Calculated properties

1. Hf6PdSe2 in P-62m: r²SCAN electric field gradient Vzz at Se -4.02 ×10²¹ V/m², EFG asymmetry (Se) 0.00
2. NdSe2Tl in R-3m: HSE06 intrinsic carrier concentration ni at T = 900 K 2.4e+15 cm^-3
3. WCo in Pmma, +0.75% biaxial strain in the (001) plane: r²SCAN+rVV10 cell volume per atom 13 Å3/atom
4. C4H10K2O12P4Zn2 in P-1: r²SCAN+rVV10 K0 39 GPa
5. AuLa2Mg4Pd in Amm2, neutral lanthanum-on-magnesium antisite (LaMg) (next to 1 Au, 5 La, 4 Mg and 2 Pd), 32-atom supercell, elemental reference states: PBEsol energy of formation 0.8 eV
6. Fr3HI2 in P-3m1: r²SCAN+SOC spin-splitting energy ΔE (VB) 0.00 meV, coefficient α of the SOC-induced valence-band spin splitting 0.00 eV Å, magnitude of the conduction-band spin splitting 0.00 meV, conduction-band spin-splitting coefficient α 0.00 eV Å
7. amorphous Ta59Hf18Zr18Si5 oxide: r²SCAN+rVV10 (remark: a learned potential made the glass) clamped-ion relative permittivity 4.20, εs 18.3
8. CrO7RbV2 in P2/c, calculated at 300 K: r²SCAN+U phononic part of the thermal conductivity 3.9 W/m-K, κ_lat without phonon-isotope scattering 3.9 W/m-K, lattice thermal conductivity at a crystallite size of 100 nm 3.0 W/m-K, phononic thermal diffusivity 1.6 mm²/s, CV/V 2.42 MJ/(m³ K), anharmonic phonon linewidth as a percentage of phonon frequency (weighted by heat capacity) 1.6
9. CaI2Te3Y3 in P3m1: r²SCAN+rVV10, for the best-conducting or the mean polarisation (remark: above a zero of ε1 at 2.00 eV that is too damped to count) lowest plasmon energy (best-conducting or mean polarization) 15.65 eV
10. rutile NbO2 (101) in P4_2/mnm: r²SCAN work function φ 3.9 eV
11. double perovskite Ca2MnO6W: r²SCAN+U and HSE06 ε∞ 4.39, ionic contribution to the dielectric constant 20.8, refr. index 2.09, optical anisotropy Δn 0.030, electronic zero-frequency reflectivity R(0) 0.125, αe 15.2 Å³ per formula unit
12. rock-salt InSe, +2.25% biaxial strain parallel to (001): PBEsol+SOC near-Fermi-level density of states (DOS, window half-width ≈ 0.2 eV) 0.472 states/eV per atom, ⟨vF⟩ 8.469 10⁵ m/s
13. Ag2HgS4Sn in I-42m: r²SCAN+rVV10 percent a-axis strain at 1% volumetric strain 0.36, per cent change in c-axis length for a unit-cell volume change of 1 per cent 0.28
14. Ca5MnS6 in C2/m: r²SCAN stiffness matrix element C11 119 GPa, stiffness matrix element C12 34.8 GPa, stiffness matrix element C13 39.7 GPa, stiffness matrix element C22 118 GPa, stiffness matrix element C23 39.5 GPa, stiffness matrix element C33 114 GPa
15. AsCuF5 in C2/c, 2D sheet, 1L nanosheet: LDA (remark: not the ground state; doubtful: the k-points may have missed a band edge, or a crossing of bands) valence band maximum below the vacuum level 8.2 eV
16. Fd-3m Si(110) on F-43m GaP(110): r²SCAN+rVV10 with HSE06 band edges valence band step from the substrate to the film 0.352 eV, conduction band step from the substrate to the film -0.744 eV [experiment: the interface of GaP with Si: conduction band offset 0.1 eV (in size, film, (111) face, MBE-grown Si/GaP(111) heterojunction, C-V profiling); the interface of Si with GaP: valence band offset 0.8 eV (Si's edge is the higher, no intralayer)]
17. LaY2MgN in P4/mmm: r²SCAN free-carrier plasma frequency 2.99 eV, r.m.s. Fermi speed 3.38 ×10⁵ m/s, resistivity–mean free path product (ρλ) 19.5 ×10⁻¹⁶ Ω m², lowest free-carrier plasma energy 2.83 eV, max. plasma freq. 3.29 eV, resistivity × MFP along the best axis 15.6 ×10⁻¹⁶ Ω m²
18. wurtzite MgSe in P63mc, interstitial Mg: the study of a defect in DD-RSH-CAM (with r²SCAN+rVV10's lattice and size correction) DD-RSH-CAM donor ionization energy 0.65 eV, deepest defect level from the nearest band edge (DD-RSH-CAM) 1.02 eV
19. Ag2CaSiTe4 in I-42m: r²SCAN+rVV10 DOS-weighted average of E − E_VBM over occupied Te 5p states -2.49 eV
20. C3STi4 in P6_3/mmc: r²SCAN free-carrier plasma frequency 2.07 eV, r.m.s. Fermi speed 3.19 ×10⁵ m/s, resistivity–mean free path product (ρλ) 38.3 ×10⁻¹⁶ Ω m², lowest free-carrier plasma energy 2.06 eV, max. plasma freq. 2.10 eV, resistivity × MFP along the best axis 37.9 ×10⁻¹⁶ Ω m²
21. P6/mmm NbAu2(10-10)/Cmc2_1 Ag2GeS3(100) interface: r²SCAN+rVV10 d_min (film–substrate) 2.33 Å, interface dipole potential -1.07 eV
22. I4/mmm MoSi2(110)/Pm-3m VRh3(111) interface: r²SCAN+rVV10 W_sep 5.02 J m⁻², d_min (film–substrate) 2.48 Å, work function of the film minus that of the substrate -0.95 eV
23. AlIrTi in P-62m: r²SCAN electric field gradient Vzz at Ti 1.91 ×10²¹ V/m², EFG asymmetry (Ti) 0.93, Ti NQCC (absolute value) 11.4 MHz, highest Ti NQR frequency 2.21 MHz, electric field gradient Vzz at Al 2.30 ×10²¹ V/m², EFG asymmetry (Al) 0.36
24. ReB2-type B2W (10-11), outermost layer B, subsurface B and W: r²SCAN directionally averaged tensile surface stress 3.9 N/m
25. Al2IrMn4Ni in P-4m2: r²SCAN nearest-neighbour Mn–Mn distance 2.54 Å, nearest-neighbour Mn–Ni distance 2.54 Å, nearest-neighbour Mn–Al distance 2.57 Å, nearest-neighbour Ir–Al distance 2.61 Å
26. GeLi2O4Zn in Pmn2_1: r²SCANh computed direct gap Eg^dir 4.79 eV, computed fundamental gap including spin–orbit effects 4.79 eV, mass per unit volume 4.22 g cm⁻³, ΔE vs. competing phases -35 meV per atom
27. InNiY in P-62m: r²SCAN reflectance at a wavelength of 450 nm 50 %, reflectance at a wavelength of 550 nm 56 %, reflectance at a wavelength of 633 nm 50 %, reflectance at a wavelength of 650 nm 51 %
28. amorphous HfSiO4, B on Si's site, mean over sites: HSE06 (remark: this method missed its lab check; a learned potential made the glass) vertical transition level (0 → -1) relative to the valence band maximum 3.44 eV, Ec − E_vert(0→-1) 2.51 eV
29. BaMgAsF in P4/nmm, K on Ba's site, in the growth that favours it most: r²SCAN with HSE06 band edges formation energy with the Fermi level at midgap 0.53 eV
30. MgHgZn2Te4 in Fmm2: PET-OMAD-S+D3(BJ) (machine-learned potential) cell volume per atom 30 Å3/atom
31. Br2FLa2N in Ibam, bromine vacancy defect (VBr): r²SCAN with HSE06 band edges full width at half maximum of the emission band at 300 K for hole capture at charge 0 0.45 eV
32. CsLi4Mg2O36Si12V3 in C2: r²SCAN K0 45 GPa